First-principles data

BiAuZr6 (space group Pm-3, no. 200), 197Au Mössbauer spectrum | r2SCAN | quadrupolar splitting for Au 0.00 mm/s